Simulation summary

According to r²SCAN, LaTl5Te4 (C2/m) has a unit cell volume (Z = 2) of 767.6 Å³. At the HSE level, PtPdSi (F-43m) shows a unit cell volume (Z = 4) of 182.7 Å³. At the r2SCAN+rVV10 level, MnPbSb2O8 (Cmmm) shows a unit cell volume of 298.5 Å³ and a number of formula units Z of 2. According to r²SCAN, Sn2PbGe2STe4 (P1) has a unit cell volume (Z = 1) of 309.9 Å³ and a volume per atom of 30.99 Å³. At the r²SCAN level, BaAuGa (P213) shows a unit cell volume of 338.4 Å³, a number of atoms in the cell of 12 and a volume per atom of 28.20 Å³. At the PBE+D3(BJ) level, rock-salt InN (Fm-3m) shows a unit cell volume (8 atoms) of 101.8 Å³. According to r2SCAN+rVV10, Tm2GeI2 (R-3m) has a unit cell volume (hexagonal axes) of 466.2 Å³ and a number of formula units Z of 3. According to WC, Ba4CaO5 (I4/mmm) has a unit cell volume of 390.6 Å³ and a number of formula units Z of 2. At the vdW-DF-cx level, TiNb2 (P63/mmc) shows a unit cell volume (6 atoms) of 104.6 Å³. At the GGA-PBEsol level, B2PAs (P-4m2) shows a unit cell volume (4 atoms) of 50.20 Å³ and a volume per atom of 12.55 Å³. At the AM05 level, Ruddlesden–Popper Ba3Sn2O7 shows a unit cell volume (24 atoms) of 377.3 Å³ and a volume per atom of 15.72 Å³. According to PET-OMat-S+D3(BJ) (machine-learned potential), In4AlP4As (Cm) has a unit cell volume (20 atoms) of 497.4 Å³ and a volume per atom of 24.87 Å³. At the GGA-PBEsol level, SrPbHf2O6 (Imm2) shows a unit cell volume of 272.8 Å³ and a number of atoms in the cell of 20. At the r²SCAN level, InBr3 (C2/m) shows a unit cell volume of 529.3 Å³ and a number of formula units Z of 4. According to PBE+D3(BJ), BiSbSeTe2 (Pm) has a unit cell volume (Z = 2) of 309.5 Å³. At the MACE-MPA-0+D3(BJ) (machine-learned potential) level, C20H12F2N4O4 (C2/c) (remark: doubtful: it relaxed to a cell whose proportions differ from the given one's by over 8%) shows a unit cell volume of 1750 Å³ and a number of formula units Z of 4. At the HSEsol level, Li3PSe4 (P-43m) shows a unit cell volume (Z = 1) of 243.0 Å³ and a volume per atom of 30.38 Å³. According to r²SCAN, TaPd2 (Immm) has a unit cell volume (Z = 2) of 93.28 Å³ and a volume per atom of 15.55 Å³. At the r²SCAN level, LiY4CuO8 (Cmmm) shows a unit cell volume (Z = 2) of 340.2 Å³. At the PET-OMat-S (machine-learned potential) level, WAg2Ni (Pmmm) shows a unit cell volume of 61.59 Å³ and a number of atoms in the cell of 4. According to GGA-PBE, Pd2Cu5 (P6/mmm) has a unit cell volume (7 atoms) of 91.77 Å³. According to PET-MAD-S 1.6 (machine-learned potential), Nb6GaGe (Pm-3) has a unit cell volume (8 atoms) of 138.2 Å³. At the SCAN+rVV10 level, Ta2VMo2 (R-3m) shows a unit cell volume (hexagonal axes, 15 atoms) of 236.4 Å³. At the PET-OMAD-S (machine-learned potential) level, InAl3P3Sb (Cm) shows a unit cell volume of 377.9 Å³ and a number of atoms in the cell of 16.